DFT results

According to r2SCAN, orthorhombic BeSnN2 (No. 33) has a computed smallest valence-to-conduction band separation at the same k-point of 1.81 eV and a computed electronic band gap Eg with SOC included of 1.81 eV.
At the r2SCAN+rVV10 level, orthorhombic BaTm2S4 (No. 62) (at 600 K) shows a frequency at which the normalised accumulated lattice thermal conductivity for 100 nm crystallites reaches 50% of 53 cm-1 and a frequency at which the normalised accumulated lattice thermal conductivity for 100 nm crystallites reaches 90% of 111 cm-1.
At the r2SCAN level, Ga on Si's site next to interstitial F in diamond cubic Si (Fd-3m) shows a binding energy (> 0 is attractive) for Ga_Si′ + F_i• -> (Ga_Si-F_i)× of 0.85 eV.
At the r2SCAN level, orthorhombic Zr2NiIr (No. 31) shows an interband contribution to ε2 at 0.5 eV of 70, an interband contribution to ε2 at 0.75 eV of 50, an interband contribution to ε2 at 1 eV of 38, an interband contribution to ε2 at 1.25 eV of 28, an interband contribution to ε2 at 1.5 eV of 28 and an interband contribution to ε2 at 2 eV of 24.
According to r2SCAN+D3, C15 HfZn2 (No. 227) has a site-resolved spin magnetic moment of Hf of 0.60 Bohr magnetons.
At the HSE06 level, monoclinic InRuF6 (No. 12) shows a maximum absolute site-projected moment within Ru spheres of 0.66 Bohr magnetons.
At the r2SCAN+rVV10 level, SnO2 (100) (P4_2/mnm) deposited on Al2O3 (0001) (R-3c) shows a separation work of 0.834 J m-2, a d_min (film–substrate) of 1.88 angstrom and an interface dipole barrier of 0.128 eV.
At the HSE06 level, trigonal GeSi6C (No. 156) shows a volume of 17.9 Å^3/atom.
At the r2SCAN+rVV10 level, the 119Sn Mössbauer spectrum of tetragonal SrPbSnBr6 (No. 102) shows a Sn Mössbauer isomer shift with respect to CaSnO3 or SnO2 of 4.24 mm/s, an electric quadrupole splitting at the tin nucleus of 0.16 mm/s, a zz component of the Sn electric-field-gradient tensor in its principal axis system of -1.83 ×10²¹ V/m² and an EFG asymmetry (Sn) of 0.38.
At the r2SCAN+rVV10 level, monoclinic Na3SmSc2Te6 (No. 12) shows a conduction-band density-of-states effective mass of 1.5 m0, an effective density of states in the conduction band at 300 K of 4.6e+19 cm⁻³, a CB1–CB2 separation of 0.17 eV, a hole effective mass of 0.46 m0, a m*_DOS,h of 0.88 m0 and a Nv at 300 K of 2.1e+19 cm⁻³.
According to r2SCAN, orthorhombic HfPd (No. 63) has a reflectivity at 450 nm of 45 %, a reflectivity at 550 nm of 53 %, a reflectivity at 633 nm of 54 % and a reflectivity at 650 nm of 55 %.
At the r2SCAN level, orthorhombic Mg2CrSO8 (No. 38) shows a mean nearest-neighbour (NN) distance of sulfur for a coordination number of 4 of 1.480 angstrom.
According to r2SCAN+SOC, ScSbSe3 (R3m) (remark: The undoped crystal's own electrons and holes change the coefficient by 10 μV/K or more up to 10¹⁸ per cm³ at 900 K, and the second set's often at heavier doping and lower temperature too. Those values hang on the gap, and on giving electrons and holes the same relaxation time. r2SCAN usually makes a gap too narrow. HSE06 gives these bands a gap of 0.98 eV) has a Sc (undoped, 600 K) of 557 uV/K and a Sc (undoped, 900 K) of 399 uV/K.
At the TM level, the point defect W_Hg in tiemannite (HgSe) (1 in 16) (remark: doubtful: it includes the strain energy of another functional's geometry) shows a substitution energy E_sub of 2.63 eV.
According to r2SCAN, a (111)-oriented CrB-type NbB surface has a work function Φ of 4.17 eV. In experiments on NbB (Cmcm), the work function is 3.61 eV (298 K).
According to PET-OMat-S (machine-learned potential), monoclinic CaMn2Sb2 (No. 11) (remark: doubtful: it relaxed to a cell whose proportions differ from the given one's by over 8%) has a volume of 22.8 Å^3/atom.